First-principles data

compound & symmetry & method & remark & result \\
\hline
titanium niobium silicide TiNbSi2 & Pmmm, #47 & PET-MAD-S 1.6 (machine-learned potential) & - & volume of the unit cell 60.50 Å³; number of formula units Z 1 \\
Ca3Si4P6 & P21/m & r2SCAN meta-GGA & - & conventional cell volume (26 atoms) 547.6 Å³ \\
Hg3P2Cl2 & P-1, #2 & r²SCAN+D3(BJ) & - & unit cell volume (7 atoms) 186.2 Å³; volume per atom 26.61 Å³ \\
Li4AuI2Cl & P2/m, #10 & r2SCAN meta-GGA & - & cell volume (8 atoms) 181.1 Å³; volume per atom 22.63 Å³ \\
zinc-blende ZnSe & F-43m & DFT-LDA & - & cell volume V 171.5 Å³; number of formula units Z 4 \\
rock salt SnSb & - & MS2 & - & unit cell volume (Z = 4) 223.9 Å³; volume per atom 27.99 Å³ \\
potassium nickel arsenide K2NiAs2 & Cmcm, #63 & DFT (PBE) & - & cell volume (Z = 4) 566.8 Å³ \\
niobium bismuth antimonide NbBi2Sb & Cm, #8 & r²SCAN+rVV10 & - & unit cell volume (40 atoms) 1176 Å³ \\
rubidium magnesium arsenide RbMgAs & P4/nmm, #129 & DFT (PBEsol) & - & conventional cell volume (6 atoms) 169.0 Å³ \\
niobium oxide Nb2O5 & Fdd2, #43 & DFT (PBEsol) & doubtful & volume of the conventional unit cell (56 atoms) 1350 Å³ \\
potassium barium magnesium silicide K3BaMgSi & P4/nmm, #129 & r2SCAN meta-GGA & - & cell volume (Z = 2) 625.3 Å³ \\
β′-AgZn & Pm-3m & DFT (PBE) & - & volume of the unit cell 32.28 Å³; number of formula units Z 1 \\
HgZn5S3Se3 & P3m1, #156 & DFT (PBEsol) & - & unit cell volume (Z = 1) 260.9 Å³; volume per atom 21.74 Å³ \\
thallium scandium telluride TlSc3Te5 & C2/m, #12 & HSE06 hybrid DFT & - & unit-cell volume 1176 Å³; number of formula units Z 4 \\
magnesium zinc selenide Mg5Zn3Se8 & R3m, #160 & PW91 & - & volume of the unit cell (hexagonal axes) 991.7 Å³; number of formula units Z 3; volume per atom 20.66 Å³ \\
radium cadmium molybdenum oxide Ra2CdMoO6 & Fm-3m, #225 & r2SCAN meta-GGA & - & cell volume (40 atoms) 602.0 Å³ \\
intermetallic NiRh2Zn & I-4m2, #119 & r2SCAN meta-GGA & - & conventional cell volume 102.3 Å³; number of atoms in the cell 8 \\
intermetallic LiBaBi & P-6m2, #187 & DFT (PBEsol) & - & volume of the unit cell 97.05 Å³; number of atoms in the cell 3 \\
potassium yttrium beryllium telluride KYBeTe3 & Cmcm, #63 & r²SCAN+rVV10 & - & conventional cell volume (24 atoms) 754.8 Å³ \\
ordered Zr0.5Ti0.5Se2 & P2/m, #10 & DFT-LDA & - & cell volume V (6 atoms) 131.2 Å³ \\
Cs2ReFBr5 & I4mm, #107 & HSE06 hybrid DFT & not the ground state & conventional cell volume 647.8 Å³; number of formula units Z 2 \\
copper palladium tin antimonide Cu6Pd2Sn3Sb & Pmm2, #25 & HSE06 hybrid DFT & - & unit cell volume 211.4 Å³; number of formula units Z 1 \\
tin oxide Sn2O3 & R-3, #148 & r2SCAN meta-GGA & - & unit cell volume (hexagonal axes) 532.2 Å³; number of formula units Z 6 \\
Zr4CuAl & P4/mmm & PET-OMat-S (machine-learned potential) & - & cell volume V 121.3 Å³; number of atoms in the cell 6; volume per atom 20.22 Å³ \\